Computed values

Sc₂CrAgC (space group P4/mmm, tetragonal); r2SCAN; unit-cell volume (Z = 1) 82.05 Å³
spinel MnRh₂O₄; r2SCAN+U; unit-cell volume 644.0 Å³; number of formula units Z 8; volume per atom 11.50 Å³
SrPd(SO₃)₂ (space group P1̄, triclinic); r2SCAN+rVV10; unit-cell volume 161.5 Å³; number of formula units Z 1; volume per atom 16.15 Å³
TlCuTe (space group P4/nmm, tetragonal); PBE; unit-cell volume 165.5 Å³; number of atoms in the cell 6
Li4BaN2 (space group Pmmm); r2SCAN; unit-cell volume (Z = 2) 208.9 Å³
Ba2NiWO6 (space group Fm-3m); HSE06; unit-cell volume (40 atoms) 524.8 Å³; volume per atom 13.12 Å³
rhombohedral Bi (space group R3̄m, rhombohedral); r2SCAN+rVV10; unit-cell volume (hexagonal axes) 213.7 Å³; number of atoms in the cell 6; volume per atom 35.62 Å³
PrPa₂Ni₃ (space group Cmcm, orthorhombic); r2SCAN; unit-cell volume 473.0 Å³; number of atoms in the cell 24
Li2TaNbP2I2 (space group P-6m2); SevenNet-0 (machine-learned potential); unit-cell volume 475.0 Å³; number of formula units Z 3
BePO₂N (space group Cc, monoclinic); r2SCAN; unit-cell volume (Z = 4) 203.4 Å³; volume per atom 10.17 Å³
SrPbAsI (space group Pmm2, orthorhombic); LDA; unit-cell volume 170.9 Å³; number of atoms in the cell 4
ScAlO₃ (space group Cm, monoclinic); MACE-MPA-0 (machine-learned potential); unit-cell volume (Z = 4) 228.5 Å³
KBaPbNbO₆ (space group F4̄3m, cubic); PBEsol; unit-cell volume (40 atoms) 566.4 Å³
Sc₂AsSe (space group P6₃/mmc, hexagonal); r2SCAN; unit-cell volume (8 atoms) 165.0 Å³
SiGe5P8 (space group Pm); PET-OMat-S (machine-learned potential); unit-cell volume 325.5 Å³; number of formula units Z 1
AuZn₄ (space group I4/mmm, tetragonal); r2SCAN+SOC; unit-cell volume (10 atoms) 150.1 Å³
Na₉ScMo₆O₂₄ (space group R3̄, rhombohedral); r2SCAN; unit-cell volume (hexagonal axes, 240 atoms) 3686 Å³; volume per atom 15.36 Å³
CrSeI (space group Pmma); r2SCAN; unit-cell volume 158.6 Å³; number of formula units Z 2; volume per atom 26.44 Å³
MgAl2GeN4 (space group I-42m); SevenNet-0 (machine-learned potential); unit-cell volume (Z = 2) 181.0 Å³
Ta₄VFe₃ (space group I4/mmm, tetragonal); PBEsol; unit-cell volume 451.2 Å³; number of formula units Z 4; volume per atom 14.10 Å³
CdF₂ (space group P4₂/mnm, tetragonal); WC; unit-cell volume (Z = 2) 89.67 Å³
Ag₃BiO₄ (space group P4̄3m, cubic); r2SCAN; unit-cell volume 138.4 Å³; number of atoms in the cell 8
CaF₂ (space group Pnma, orthorhombic); SevenNet-0+D3(BJ) (machine-learned potential); unit-cell volume (Z = 4) 149.8 Å³
wurtzite HgTe (space group P63mc); PBEsol+D3(BJ); unit-cell volume 135.1 Å³; number of atoms in the cell 4